We ran PBEsol+DMFT on CoNi5 (space group P4/mmm) (-1.6% uniaxial deformation along [110]) and found that its Sommerfeld parameter γ is 131.76 mJ/(mol K²). We ran PBEsol+DMFT on an isolated sheet of VTeSe4 (space group P-1) (1-layer) and found that its Sommerfeld parameter γ is 6.126 mJ/(mol K²).